First-principles data

[vdW-DF-cx] ZnCd2Mg2Te5 [Imm2]: conventional cell volume (20 atoms) = 658.8 Å³
[DFT (PBEsol)] BaSrTiZrO6 [Pmmm]: conventional cell volume = 132.3 Å³, number of formula units Z = 1
[DFT (PBEsol)] Cs2TeO2F4 [I4/mmm]: conventional cell volume (18 atoms) = 371.3 Å³
[r2SCAN+rVV10] β-lithium orthophosphate [Pmn2_1]: conventional cell volume = 151.5 Å³, number of atoms in the cell = 16
[r2SCAN0] Eu3In2P4 [Pnnm]: conventional cell volume (18 atoms) = 470.3 Å³, volume per atom = 26.13 Å³
[HSE06 hybrid DFT] ScLa3S6 [P3m1]: conventional cell volume = 249.0 Å³, number of formula units Z = 1, volume per atom = 24.90 Å³
[HSE06 hybrid DFT] Ga3YN4 [I-42m]: conventional cell volume (Z = 2) = 205.5 Å³, volume per atom = 12.84 Å³
[r2SCAN+D3(BJ)] Ge3Si [Pmm2]: conventional cell volume = 174.1 Å³, number of atoms in the cell = 8
[rev-vdW-DF2] Sn3GeTe8 [P2/m]: conventional cell volume = 364.5 Å³, number of atoms in the cell = 12
[SevenNet-0 (machine-learned potential)] rock-salt GeSe [Fm-3m]: conventional cell volume (Z = 4) = 185.3 Å³, volume per atom = 23.16 Å³
[PBE+U] MgEuGe [Pnma]: conventional cell volume = 304.6 Å³, number of atoms in the cell = 12
[r2SCAN meta-GGA] Hf2N2O [I4/mmm]: conventional cell volume = 172.9 Å³, number of formula units Z = 2, volume per atom = 17.29 Å³
[r2SCAN+rVV10] SrHg6Te [Cmcm]: conventional cell volume = 901.8 Å³, number of atoms in the cell = 32
[r2SCAN meta-GGA] ScNaK2Sb2 [Ibam]: conventional cell volume (Z = 4) = 836.9 Å³
[PET-MAD-S 1.6+D3(BJ) (machine-learned potential)] CdTeMoO6 [P-42_1m]: conventional cell volume = 249.0 Å³, number of formula units Z = 2
[CHGNet 0.3.0 (machine-learned potential)] AlTiBi2O6 [P4/mmm]: conventional cell volume (Z = 1) = 117.4 Å³